First-principles data

DFT-r2SCAN gives SrPd₂Ag (R3̄m) a unit-cell volume (hexagonal axes, 36 atoms) of 728.6 Å³ and a volume per atom of 20.24 Å³.
r2SCAN+U gives NiO (nickel monoxide) (Cmcm) a unit cell volume (8 atoms) of 85.04 Å³.
DFT-PBEsol gives Zr₃GeO₈ (Amm2) a unit cell volume (Z = 2) of 261.8 Å³.
DFT-PBE gives Sm₄N₂S₃ (C2/m) a unit cell volume of 414.4 Å³ and a number of formula units Z of 2.
DFT-PBEsol gives Rb₂SrSnTe₄ (I4̄2m) a unit cell volume (Z = 2) of 597.8 Å³ and a volume per atom of 37.36 Å³.
r2SCAN+D3(BJ) gives ilmenite-type zinc metasilicate (R3̄) a unit cell volume (hexagonal axes, Z = 6) of 266.3 Å³ and a volume per atom of 8.875 Å³.
DFT-HSE06 predicts that TaVAu₁₀ (Imm2) (remark: not the ground state; doubtful) has a unit cell volume (Z = 2) of 416.7 Å³.
r2SCAN+rVV10 predicts that C₁₆H₂₀N₂O₂ (P1) has a cell volume V of 661.6 Å³ and a number of formula units Z of 2.